DFT results

According to HSE06+D3(BJ), ordered InSbSe₀.₅S₀.₅Te₂ [P2/m] (remark: without LO-TO splitting) has a highest zone-center phonon of 204 cm⁻¹.

According to DFT-r2SCAN, the rubidium sodium osmium fluoride RbNaOsF₆ [P312] has a sizes of spin moments (with spin-orbit coupling, Os) of 0.94 μB and a net spin moment (with spin-orbit coupling) of 1.88 μB per formula unit.

According to DFT-r2SCAN, LiLa2CuO2S2 [P-4m2] has a lowest optical phonon at the zone centre (negative if imaginary) of 69.91 cm⁻¹, a mean electronic relative permittivity of 5.769, a long-wavelength refractive index (mean over directions) of 2.402 and a birefringence (extraordinary less ordinary index) of -0.114.

At the DFT-r2SCAN level, the (101) surface plane of chalcopyrite copper aluminum disulfide [I4̄2d] (S termination above Al, S and Al, from the bulk band edges) shows a surface ionization energy of 5.7 eV.

At the r²SCAN+rVV10 level, LiYI4 [P2/m] shows an electron effective mass of 0.82 electron masses.

At the DFT-r2SCAN level, Cu4ZnSn [F-43m] shows a states at the Fermi level per eV per atom of its element (Cu 3d) of 0.078, a states at the Fermi level per eV per atom of its element (Zn 3d) of 0.006, a states at the Fermi level per eV per atom of its element (Sn 5s) of 0.024 and a states at the Fermi level per eV per atom of its element (Sn 5p) of 0.38.

According to DFT-r2SCAN, Li2Si2O5 [Pbcn] has a hole mass (along c) of 6.0 m_e, a hole mass (along a) of 6.2 m_e and a hole mass (along b) of 6.6 m_e.

At the r²SCAN+rVV10 level, potassium μ-oxo-bis(pentachlororuthenate(IV)) [I4/mmm] shows a vibrational free energy (50 K) of 35 meV/atom, a vibrational free energy (100 K) of 30 meV/atom, a vibrational free energy (200 K) of 10 meV/atom, a vibrational free energy (298 K) of -21 meV/atom, a vibrational free energy (600 K) of -158 meV/atom and a vibrational free energy (1000 K) of -397 meV/atom.

At the DFT-r2SCAN level, sulfur substituting for selenium (next to 4 Cu) in ordered Cu₂Te₀.₅Se₂.₅ [Pmmn] (1 in 20) shows a substitution energy of -0.2 eV.

According to DFT-r2SCAN, vanadium phosphide [Pnma] has a colour CIELAB (L*) of 74, a colour CIELAB (a*) of 3, a colour CIELAB (b*) of 7 and a colour CIELAB (C*) of 7.

At the r²SCAN+rVV10 level, a MoSi₂(110) contact to 1L GaSe shows a unrelaxed work of separation of 0.563 J/m², a spacing of 2.936 Å, a work function of the contact of 4.177 eV and a change of vacuum level on adding the sheet of -0.239 eV.

At the DFT-r2SCAN level, CaO₈TeZr₂ [Cmmm] (at 600 K) shows a lattice thermal conductivity of 5.1 W/(m K), an isotopically pure lattice thermal conductivity of 5.2 W/(m K), a lattice thermal conductivity in 100 nm grains of 4.0 W/(m K), a lattice thermal diffusivity of 1.7 mm²/s, an isochoric heat capacity of 2.98 MJ/(m³ K) and a heat capacity weighted anharmonic linewidth percent of frequency of 4.9.

According to DFT-r2SCAN, the Ta-Co-Ga compound TaCo₆Ga₅ [Cmmm] has a mean Bader basin volume (Ta) of 12.9 Å³, a mean Bader basin volume (Co) of 12.3 Å³ and a mean Bader basin volume (Ga) of 11.9 Å³.

According to DFT-r2SCAN, CrGeN₄Ta [P4₁22] has a calculated band gap of 0.7 eV.

According to r²SCAN+SOC, the bismuth copper platinum sulfide BiCuPtS₃ [P2₁2₁2₁] (remark: The undoped crystal's own electrons and holes change the coefficient by 10 μV/K or more up to 10¹⁹ per cm³ at 600 K and up to 10²⁰ at 900 K, and the second set's often at heavier doping and lower temperature too. Those values, of which some even have their sign reversed, hang on the gap, and on giving electrons and holes the same relaxation time. r2SCAN usually makes a gap too narrow) has a undoped Seebeck coefficient (c, 300 K) of -456 μV/K, a undoped Seebeck coefficient (c, 600 K) of -234 μV/K and a undoped Seebeck coefficient (c, 900 K) of -149 μV/K.

According to r²SCAN+rVV10, AlTeS3 [P21/c] has a hydrostatic bulk modulus of 21.7 GPa.

At the DFT-r2SCAN level, Cu2RuO4 [P-1] shows a largest atomic moment of 1.06 μB, a magnetisation of 0.00 T and a size of the spin polarisation at Fermi level of 0.00 %.

According to DFT-PBEsol, the sodium magnesium cadmium phosphide NaMg₃CdP₃ [Pmm2] has a formation energy of -0.4 eV per atom.

According to r²SCAN+SOC, CB electrons in As₂O₆Sr [P3̄1m] has a Seebeck coefficient at 900 K (doping 1e+18 per cm³) of -544 μV/K, a Seebeck coefficient at 900 K (doping 1e+19 per cm³) of -347 μV/K and a Seebeck coefficient at 900 K (doping 1e+20 per cm³) of -164 μV/K.

At the r²SCAN with HSE06 band edges level, copper substituting for beryllium in Be₂O₁₀P₃Rb [C2/c] shows a transition level above valence band (+1/0) of 1.08 eV, a transition level below conduction band (+1/0) of 6.52 eV, a transition level above valence band (0/-1) of 4.33 eV and a transition level below conduction band (0/-1) of 3.27 eV.

At the DFT-r2SCAN level, a zinc–gallium defect pair (Zn_Ga–Gaᵢ) in wurtzite gallium nitride [P6₃mc] (remark: Zn_Ga–Ga_i(0) has rearranged away from the named sites) shows a binding energy (positive if they attract) (Zn_Ga(-1) + Ga_i(+1) → Zn_Ga–Ga_i(0)) of 1.25 eV.

At the DFT-r2SCAN level, VNi2Ir8 [C2/m] shows a resistivity times mean free path along worst axis of 10.9 ×10⁻¹⁶ Ω m².

At the DFT-r2SCAN level, the Zr-Mn compound ZrMn₃ [P1] shows a states at the Fermi level per eV per atom of its element (Zr 4d) of 0.87 and a states at the Fermi level per eV per atom of its element (Mn 3d) of 0.59.

According to r²SCAN+SOC, FeMo3S4 [P-1] has a magnetic anisotropy constant of 0.025 MJ/m³ and a magnetic anisotropy energy of 0.021 meV per magnetic atom.

According to r²SCAN+U, the lithium nickel gallium oxide Li₂Ni₃GaO₈ [C2/m] has an electron density of states mass of 0.79 m_e, an effective density of conduction states at 300 K of 1.7e+19 per cm³, a distance to the next conduction band of its spin of 0.10 eV, a distance to the conduction bottom of the other spin of 0.02 eV, a hole mass of 1.9 m_e and a hole density of states mass of 1.4 m_e.

At the DFT-r2SCAN level, the Hf-Ir-Al compound HfIr₅Al₄ [P4/mmm] (remark: doubtful) shows a density of states within about 0.4 eV of the Fermi level of 0.176 states/eV per atom.

According to phonons alone in PBEsol, at 300 K, Sc3Rh2Ga9 [Immm] has a mean free path of electrons at 300 K of 6.9 nm.

According to DFT-r2SCAN, MgZn [Cmcm] (remark: metallic, and in good metals electrons carry most of the heat) has a bulk over shear modulus of 1.67, a longitudinal sound speed of 4.96 km/s, a transverse sound speed of 2.86 km/s, a mean sound speed of 3.18 km/s, a Debye temperature of 363 K and a minimum lattice thermal conductivity of 0.87 W/(m K).

At the r²SCAN+rVV10 level, Tl3Ce3PaS8 [R-3m] shows a magnetic moment of 0.0 μB per atom.

According to r²SCAN+rVV10, W2MoTe2Se4 [P-6m2] has a mean Bader charge (W) of 1.20 e, a mean Bader charge (Mo) of 0.62 e, a mean Bader charge (Te) of -0.30 e and a mean Bader charge (Se) of -0.60 e.

According to PBEsol+DMFT, the cobalt aluminum sulfide CoAl₂S₄ [I4₁/amd] (remark: not the ground state) has a largest lasting moment of a d shell in the paramagnet of 2.800 μB and a largest instantaneous moment of a d shell of 2.845 μB.

At the DFT-r2SCAN level, the niobium manganese gallium carbide NbMnGaC [P3̄m1] shows a colour CIELAB (L*) of 76, a colour CIELAB (a*) of -1, a colour CIELAB (b*) of 2 and a colour CIELAB (C*) of 2.